Computed values

Q: What does r²SCAN give for VRh (P4/mmm)?
A: The unit-cell volume is 26.79 Å³, the number of formula units Z is 1 and the volume per atom is 13.40 Å³.